DFT results

Crystal	Space group	Theory	Theoretical lowest direct band gap minus fundamental band gap from the optimally tuned hybrid [eV]
monoclinic Mg₂CdWO₆	No. 4	an optimally tuned hybrid (PBE-based, with a spin-orbit correction)	0.09
Ca2CuZn2P3	P63/mmc	an optimally tuned hybrid (PBE-based, with a spin-orbit correction)	0.38